Computed values

Calculations on Hf5SbTe4 [Amm2] with LDA yield a cell volume (20 atoms) of 445.2 Å³. Calculations on alpha-tantalum with LDA yield a unit cell volume (2 atoms) of 34.30 Å³. Calculations on Al2O7Sb2Sr [R32] with r2SCAN yield a unit cell volume (hexagonal axes) of 581.0 Å³ and a number of formula units Z of 3. Calculations on Cr3Pd [Pm-3n] with SevenNet-l3i5 (machine-learned potential) yield a unit cell volume of 102.0 Å³, a number of atoms in the cell of 8 and a volume per atom of 12.75 Å³. Calculations on Cu [Fm-3m] with PBEsol yield a cell volume V of 45.38 Å³, a number of atoms in the cell of 4 and a volume per atom of 11.34 Å³. Calculations on SbScSr [I4/mmm] with r2SCAN yield a unit cell volume of 365.3 Å³ and a number of atoms in the cell of 12. With r2SCAN+D3(BJ), we obtain for In3GaAl2N6 [C2] a volume of the conventional unit cell of 307.7 Å³ and a number of formula units Z of 2. Calculations on Ba2N2Zn [I4/mmm] with PBEsol yield a cell volume V (Z = 2) of 219.1 Å³. Calculations on Ir4AgGa3 [P4/mmm] with PBEsol yield a volume of the unit cell of 113.3 Å³ and a number of formula units Z of 1. Calculations on IrTe3 [R-3c] with r2SCAN yield a volume of the conventional unit cell (hexagonal axes, Z = 6) of 604.8 Å³. With rSCAN, we obtain for NbTiN2 [P-6m2] a unit cell volume (Z = 1) of 40.25 Å³. Calculations on CrLa7Nb24O72 [P1] with r2SCAN yield a volume of the conventional unit cell of 1455 Å³ and a number of atoms in the cell of 104. With PBEsol, we obtain for AuEuGeZn2 [I4mm] a unit cell volume (10 atoms) of 192.1 Å³ and a volume per atom of 19.21 Å³. Calculations on Ba2CuHgO4 [P4/mmm] with PBEsol yield a volume of the conventional unit cell of 142.1 Å³, a number of atoms in the cell of 8 and a volume per atom of 17.77 Å³. With PBEsol, we obtain for In5Rh3Te2 [I-43m] a unit cell volume of 825.6 Å³, a number of formula units Z of 4 and a volume per atom of 20.64 Å³. Calculations on Co3TaTi4 [P4/mmm] with EAM (force field) yield a unit cell volume of 121.1 Å³, a number of formula units Z of 1 and a volume per atom of 15.14 Å³. With PET-OMat-S (machine-learned potential), we obtain for PPdRu [F-43m] a unit cell volume (Z = 4) of 175.1 Å³. With EAM (force field), we obtain for MgPt [P213] a cell volume (Z = 4) of 143.8 Å³. With SevenNet-l3i5 (machine-learned potential), we obtain for Fe3Ni2Pt [P3m1] a cell volume of 69.17 Å³, a number of formula units Z of 1 and a volume per atom of 11.53 Å³. Calculations on Ba2ClTe3 [Cmmm] with r2SCAN+rVV10 yield a unit cell volume (24 atoms) of 884.2 Å³. Calculations on CsCl-type CoTi with MACE-MPA-0 (machine-learned potential) yield a unit cell volume of 26.54 Å³, a number of formula units Z of 1 and a volume per atom of 13.27 Å³. With r2SCAN, we obtain for EuPm2 [I4/mmm] a unit cell volume of 219.8 Å³ and a number of atoms in the cell of 6. With rev-vdW-DF2, we obtain for CuGeSSe [Pm] a volume of the unit cell of 154.5 Å³, a number of atoms in the cell of 8 and a volume per atom of 19.32 Å³. With r2SCAN+rVV10, we obtain for B5Ba10CuN12 [Pnnm] a conventional cell volume (Z = 2) of 1089 Å³. Calculations on AcN3Zn3 [R-3c] with HSE06 yield a volume of the unit cell (hexagonal axes, 42 atoms) of 694.7 Å³. Calculations on K5NbO5 [Pbcm] with r2SCAN yield a volume of the conventional unit cell (Z = 4) of 892.3 Å³. With PBEsol, we obtain for K2NbO6Ta [P4/mmm] a unit-cell volume of 126.9 Å³, a number of atoms in the cell of 10 and a volume per atom of 12.69 Å³. With PBE, we obtain for In4PAs3 [Pmm2] a conventional cell volume (8 atoms) of 232.9 Å³ and a volume per atom of 29.12 Å³. Calculations on molybdenum (Mo) with MEAM (force field) yield a unit cell volume (2 atoms) of 31.15 Å³. With PBE, we obtain for BaSrZr2O6 [Fm-3m] a cell volume V of 593.3 Å³ and a number of atoms in the cell of 40. With MACE-MPA-0 (machine-learned potential), we obtain for Sc3TiN4 [P2/c] a unit cell volume (Z = 2) of 174.4 Å³. With PET-MAD-S 1.6 (machine-learned potential), we obtain for Pb3Ge3Si4 [Cm] a unit-cell volume of 541.0 Å³ and a number of atoms in the cell of 20.